compound  symmetry  system  method  result  lab value
NaTiSi2O6  C2/c  -  r2SCAN+U  density 3.35 g/cm³; energy above competing phases -59 meV/atom  -
TlMgVO4  P31c, trigonal  -  DFT (r2SCAN)  density 4.72 g/cm³; cohesive energy 5.20 eV/atom  -
Rb5Au3S4  C2, monoclinic  -  r2SCAN+rVV10  density 4.54 g/cm³; energy above competing phases 55 meV/atom; cohesive energy 3.24 eV/atom  -
florenskyite (TiFeP)  -  -  DFT (r2SCAN)  density 6.12 g/cm³; cohesive energy 5.22 eV/atom  -
MnCo4P  R3m, rhombohedral  -  DFT (r2SCAN)  density 7.78 g/cm³; cohesive energy 4.42 eV/atom; states at Fermi level 0.277 per eV per atom  -
SmMgAu2  Fm-3m, cubic  -  DFT-PBE  density 10.83 g/cm³; energy above competing phases -26 meV/atom; states at Fermi level 0.64 per eV per atom  -
Co8H  Fm-3m, cubic  -  DFT (r2SCAN)  density 8.83 g/cm³; cohesive energy 4.42 eV/atom; states at Fermi level 0.64 per eV per atom  -
CaMg3O4  Pm-3m, cubic  -  DFT-PBEsol  density 3.452 g/cm³; mean distance to the nearest neighbour 2.200 Å; lattice constant a 4.399 Å; mean distance from Ca to its 6 nearest neighbours 2.200 Å; mean distance from Mg to its 6 nearest neighbours 2.200 Å  -
Rb2Cu2TiS4  P42/mcm, tetragonal  -  DFT-PBE  density 3.68 g/cm³; energy above competing phases -65 meV/atom; cohesive energy 3.97 eV/atom  -
KGdGeSe4  P21, monoclinic  -  DFT-PBE  density 4.51 g/cm³; energy above competing phases -7 meV/atom; cohesive energy 3.82 eV/atom  -
Sr2FeSnO6  P21/c, monoclinic  -  r2SCAN+U  density 5.96 g/cm³; energy above competing phases 55 meV/atom; states at Fermi level 0.14 per eV per atom  -
SrY3Mg2  P6/mmm, hexagonal  -  DFT-PBEsol  density 3.26 g/cm³; states at Fermi level 1.52 per eV per atom  -
CaO2 (calcium dioxide)  I41/acd, tetragonal  -  DFT (r2SCAN)  density 3.16 g/cm³; energy above competing phases 61 meV/atom; cohesive energy 4.69 eV/atom  CaO2 (I4/mmm): density = 3.23 g/cm³
Cs3LiSn4  Cmcm  -  DFT (r2SCAN)  density 4.17 g/cm³; cohesive energy 2.42 eV/atom  -
MgAlCH  P63mc  -  DFT (r2SCAN)  density 2.40 g/cm³; cohesive energy 3.97 eV/atom  -
Ta2MoWN4  P-6m2  2 + 2 superlattice  DFT (r2SCAN)  density 13.78 g/cm³; mean distance to the nearest neighbour 2.200 Å; lattice constant a 2.908 Å; lattice constant c 22.95 Å; mean distance from Mo to its 6 nearest neighbours 2.210 Å; mean distance from W to its 6 nearest neighbours 2.197 Å  -
Pd2Pb13Bi2  I4/mmm  -  DFT (r2SCAN)  density 11.09 g/cm³; energy above competing phases 43 meV/atom; cohesive energy 2.95 eV/atom; states at Fermi level 0.53 per eV per atom  -
ordered Zr1.5Ti0.5Rh  Fmm2, orthorhombic  -  DFT (r2SCAN)  density 7.62 g/cm³; cohesive energy 5.98 eV/atom; states at Fermi level 0.93 per eV per atom  -
WC-type niobium(III) nitride  -  -  DFT-PBEsol  density 8.331 g/cm³; mean distance to the nearest neighbour 2.216 Å; lattice constant a 2.935 Å; lattice constant c 2.856 Å; mean distance from the Nb site to its 6 nearest neighbours 2.216 Å  a = 2.95 Å (WC type, Nb-rich limit of homogeneity range); NbN (fcc, Fm-3m): density = 8.47 g/cm³
Tb3NS3  Pnma, orthorhombic  -  DFT (r2SCAN)  density 6.56 g/cm³; energy above competing phases 3 meV/atom  -
EuGe  Pnma, orthorhombic  -  DFT-PBE  density 7.14 g/cm³; energy above competing phases 8 meV/atom; cohesive energy 3.57 eV/atom; states at Fermi level 1.03 per eV per atom  -
Pr2Zn17  R-3m  -  DFT-PBE  density 7.33 g/cm³; energy above competing phases -6 meV/atom; states at Fermi level 0.23 per eV per atom  -
BaLuCuTe3  Cmcm, orthorhombic  -  r2SCAN+rVV10  density 6.99 g/cm³; energy above competing phases -30 meV/atom; cohesive energy 4.50 eV/atom  -
Tl4CuTe3  I4/mcm, tetragonal  -  r2SCAN+rVV10  density 9.16 g/cm³; energy above competing phases 196 meV/atom; cohesive energy 2.73 eV/atom; states at Fermi level 0.65 per eV per atom  -